Simulation summary

| crystal | space group | functional | largest sphere-integrated Mn moment magnitude [μ_B] |
|---|---|---|---|
| MnNaRb$_{3}$Cl$_{6}$ | R$\bar{3}$m | HSE06 hybrid DFT | 4.51 |
| AgMnF4·4H2O | P21/m | HSE06 hybrid DFT | 3.36 |